Simulation summary

formula & space group & method & result \\
\hline
Hf$_{5}$Fe$_{4}$Ge & P4/mmm, No. 123 & DFT-PBEsol & volume of the unit cell 155.2 Å³; number of atoms in the cell 10; volume per atom 15.52 Å³ \\
Cr2RuRh & Pmmn & DFT (r2SCAN) & cell volume 106.8 Å³; number of atoms in the cell 8; volume per atom 13.35 Å³ \\
CdBiS$_{2}$Br & C2/m, No. 12 & revPBE & volume of the conventional unit cell (Z = 4) 546.8 Å³ \\
vacancy-ordered double perovskite rubidium hexaiodopalladate & - & DFT-PBEsol & unit cell volume (Z = 4) 1347 Å³ \\